Simulation summary

CeRu4Sb12 (space group Im-3) | BLYP | magnetic moment: 0.01 μB per atom
FrFe2Te3 (space group Cmcm) | r2SCAN+rVV10 | magnetic moment: 0.00 μB per atom
Tl2AgNp3O12 (space group R-3m) | r²SCAN | magnetic moment: 0.00 μB per atom
Nb4VB6 (space group Cmmm) | r²SCAN | magnetic moment: 0.01 μB per atom
Mn2CrSbS6 (space group P-3m1) | r2SCAN+rVV10 | magnetic moment: 0.91 μB per atom
Cu3ZnMn4O12 (space group Im-3) | r2SCAN+U | magnetic moment: 0.45 μB per atom
HfZr2Ge2 (space group P4/mbm) | r²SCAN | magnetic moment: 0.00 μB per atom
Ti4Mn3Rh (space group Pmmm) | r²SCAN | magnetic moment: 0.19 μB per atom
LiNiCr(PO4)2 (space group Pmn21) | r2SCAN+U | magnetic moment: 0.00 μB per atom
Ag2InAlO4 (space group P-3m1) | HSE | magnetic moment: 0.00 μB per atom
La5Ta2O12 (space group C2/m) | r²SCAN | magnetic moment: 0.00 μB per atom
Sc3TaMn8 (space group P1) | r²SCAN | magnetic moment: 0.01 μB per atom